Formula & Space group & Functional & Result \\
\hline
tetragonal Ga2GeS & P-4m2 & r2SCAN meta-GGA & cell volume V 88.88 Å³; number of formula units Z 1 \\
monoclinic TiGe2O6 & C2 & r2SCAN meta-GGA & cell volume V 270.4 Å³; number of formula units Z 2 \\
4H-carborundum & - & r2SCAN meta-GGA & cell volume V (8 atoms) 83.04 Å³; volume per atom 10.38 Å³ \\
rock-salt calcium monotelluride & Fm-3m & r2SCAN meta-GGA & cell volume V (Z = 4) 260.9 Å³; volume per atom 32.61 Å³ \\
orthorhombic ScSbF6 & Ama2 & r2SCAN+rVV10 & cell volume V 435.8 Å³; number of atoms in the cell 32 \\
K2NiP2 & Cmcm & r2SCAN meta-GGA & cell volume V (20 atoms) 488.2 Å³; volume per atom 24.41 Å³ \\
rhombohedral La2PtS & R-3m & DFT-LDA & cell volume V (hexagonal axes) 304.6 Å³; number of formula units Z 3 \\
hexagonal Hf3ZrMo2N6 & P-6m2 & DFT (PBEsol) & cell volume V 130.8 Å³; number of formula units Z 1; volume per atom 10.90 Å³ \\
orthorhombic disilver telluride & Cmce & PET-OMAD-S (machine-learned potential) & cell volume V (12 atoms) 274.1 Å³ \\
trigonal CoZnOS & P3m1 & CHGNet 0.3.0 (machine-learned potential) & cell volume V (4 atoms) 63.22 Å³ \\
tetragonal MgCdTa2Cu8 & P-4m2 & PET-OMAD-S (machine-learned potential) & cell volume V 160.7 Å³; number of formula units Z 1 \\
B32 LiCd & - & PET-OMat-S (machine-learned potential) & cell volume V 307.5 Å³; number of atoms in the cell 16 \\